Computed values

crystal, symmetry, method, result
GeRb2SeTe, P21/m, DFT-PBEsol, unit cell volume 383.2 Å³; number of atoms in the cell 10
Ga2Pd4ScZn, P4/mmm, DFT-PBEsol, unit cell volume 118.4 Å³; number of atoms in the cell 8
GePb9Sn6, R3m, DFT-PBE, "unit cell volume (hexagonal axes, Z = 3) 1918 Å³"
Au2HfHgLi2, Cm, DFT-r2SCAN, unit cell volume 214.9 Å³; number of formula units Z 2
B2 BrLi, -, vdW-DF2, unit cell volume 46.89 Å³; number of atoms in the cell 2
zincblende CSn, -, DFT-PBEsol, unit cell volume 127.1 Å³; number of atoms in the cell 8
MgPb2S5Zn2, R3m, DFT-PBEsol, unit cell volume (hexagonal axes) 593.6 Å³; number of atoms in the cell 30
PtS3SeTi, Pm, r2SCAN+rVV10, unit cell volume 119.8 Å³; number of atoms in the cell 6
LiAg4Zn4, I4/mmm, DFT-HSE06, unit cell volume 285.9 Å³; number of atoms in the cell 18
AlP2Sc, P4/mmm, SevenNet-l3i5 (machine-learned potential), unit cell volume 70.57 Å³; number of atoms in the cell 4
Mg4Pd3Cu, R-3m, optPBE-vdW, unit cell volume (hexagonal axes) 387.0 Å³; number of formula units Z 3
BrClLi2, P3m1, DFT (LDA), unit cell volume 83.47 Å³; number of formula units Z 1
AlCr4CuS8, F-43m, DFT-PBE, unit cell volume 988.1 Å³; number of formula units Z 4
Pb4SnTe5, Immm, DFT-r2SCAN, unit cell volume 687.5 Å³; number of atoms in the cell 20; volume per atom 34.38 Å³
Fe2H4Mg3O8, P-3m1, r2SCAN+rVV10, unit cell volume (Z = 1) 156.4 Å³
AsGaP2Sb2, Cm, DFT (LDA), unit cell volume 628.4 Å³; number of atoms in the cell 24; volume per atom 26.18 Å³